We ran DFT (r2SCAN) on Rh2WMg (P4/mmm, tetragonal) and found that its unit cell volume is 59.00 Å³, its number of formula units Z is 1 and its volume per atom is 14.75 Å³.
We ran r2SCAN+U on VCuF8 (P21, monoclinic) and found that its unit cell volume (Z = 2) is 259.2 Å³.
We ran DFT-LDA on Na2ZnSnO4 (P1) and found that its unit cell volume (24 atoms) is 263.6 Å³.
We ran DFT (PBE) on BiCuK2 (Cmcm, orthorhombic) and found that its unit cell volume (16 atoms) is 564.0 Å³.
When Fe7Ge (I4/mmm, tetragonal) is calculated with DFT (r2SCAN), the unit cell volume (16 atoms) is 194.2 Å³.
We ran r2SCAN+rVV10 on ilmenite-type TiZnO3 and found that its unit cell volume (hexagonal axes) is 306.6 Å³ and its number of atoms in the cell is 30.
When Sr2RhCdN (P4/mmm) is calculated with DFT (r2SCAN), the unit cell volume (Z = 1) is 114.4 Å³.
We ran EAM (force field) on Fe3Pt2PdNi2 (Pmmm) and found that its unit cell volume is 98.35 Å³, its number of atoms in the cell is 8 and its volume per atom is 12.29 Å³.
We ran PET-MAD-S 1.6+D3(BJ) (machine-learned potential) on PbZnSiSe4 (I-4) and found that its unit cell volume is 398.8 Å³ and its number of atoms in the cell is 14.
When Sn2Ba3As4 (P21/c, monoclinic) is calculated with DFT-LDA, the unit cell volume (Z = 4) is 1136 Å³ and the volume per atom is 31.55 Å³.
We ran DFT (PBEsol) on AuIn2 (Fm-3m) and found that its unit cell volume (Z = 4) is 279.6 Å³.
When CoGdGe3 (I4mm, tetragonal) is calculated with DFT (r2SCAN), the unit cell volume (Z = 2) is 175.8 Å³.